Compound  Space group  Theory  Result
Na2MnInS4  P2/m  r2SCAN meta-GGA  magnetic moment at the Mn site 3.87 Bohr magnetons
TaVRu  P4/nmm  r2SCAN meta-GGA  magnetic moment at the V site 0.36 Bohr magnetons; magnetic moment at the Ru site -0.04 Bohr magnetons
V2WCo9  R3m  r2SCAN meta-GGA  magnetic moment at the W site -0.32 Bohr magnetons
Ag2MnCl6  R-3  r²SCAN+U+rVV10  magnetic moment at the Ag site -0.04 Bohr magnetons; magnetic moment at the Mn site 3.28 Bohr magnetons; magnetic moment at the Cl site -0.06 Bohr magnetons